| Formula | Symmetry | Method | Formation energy relative to the convex hull [meV/atom] | Cohesive energy [eV per atom] | N(EF) [per eV per atom] | Bare Sommerfeld coefficient [mJ/(mol K²)] | Density ρ [g/cc] | ΔEf with SOC [eV per atom] |
|---|---|---|---|---|---|---|---|---|
| Ti3Ni2Pd2Sb4 | Pm | DFT (r2SCAN) | 134 | 4.30 | 0.24 | 6.2 | 7.89 | -0.505 |